formula	symmetry	method	remark	energy of mixing from K2ThI6 and K2ThBr6 in the P-31m structure [meV/atom]
K2ThI2Br4	C2/m	MS-B86bl	doubtful: it includes the strain energy of another functional's geometry	-2.914